Fr2RbYCl6 (Fm-3m, #225) / r2SCAN+rVV10 shifted to the HSE06 gap / onset of direct absorption at 10 per μm: 6.75 eV / direct absorption at 589 nm: 0.00 per μm / efficiency of an ideal solar cell 0.5 μm thick by direct absorption: 0.0 %
K4IBr3 (Pm-3m) / r2SCAN+rVV10 shifted to the HSE06 gap / onset of direct absorption at 10 per μm: 6.22 eV / direct absorption at 589 nm: 0.00 per μm / efficiency of an ideal solar cell 0.5 μm thick by direct absorption: 0.0 %
LiSrIrH6 (F-43m) / r2SCAN shifted to the HSE06 gap / onset of direct absorption at 10 per μm: 5.71 eV / direct absorption at 589 nm: 0.00 per μm / efficiency of an ideal solar cell 0.5 μm thick by direct absorption: 0.0 %
K2HfSnTe4 (P2/m, #10) / r2SCAN+rVV10 shifted to the HSE06 gap / onset of direct absorption at 10 per μm: 1.52 eV / efficiency of an ideal solar cell 0.5 μm thick by direct absorption: 5.3 %